First-principles data

1. strontium silicide Sr5Si3 (I4/mcm): DFT (r2SCAN) energy above hull 1 meV/atom, cohesive energy 3.36 eV/atom, states at Fermi level 0.30 per eV per atom, unenhanced Sommerfeld coefficient 5.60 mJ/(mol K²), density 3.36 g/cm³
2. Ni5Ru (Pmmn): DFT (r2SCAN) energy above hull 60 meV/atom, cohesive energy 4.87 eV/atom, states at Fermi level 0.79 per eV per atom, unenhanced Sommerfeld coefficient 11.16 mJ/(mol K²), density 9.71 g/cm³
3. MnAu5 (P-62m): DFT (r2SCAN) energy above hull 29 meV/atom, cohesive energy 3.53 eV/atom, states at Fermi level 0.31 per eV per atom, unenhanced Sommerfeld coefficient 4.32 mJ/(mol K²), density 16.68 g/cm³, formation energy with spin-orbit coupling -0.142 eV/atom
4. Ca5Pd4Pt intermetallic (P4/mmm): DFT (r2SCAN) energy above hull 19 meV/atom, cohesive energy 3.97 eV/atom, states at Fermi level 0.27 per eV per atom, unenhanced Sommerfeld coefficient 6.4 mJ/(mol K²), density 6.38 g/cm³, formation energy with spin-orbit coupling -0.699 eV/atom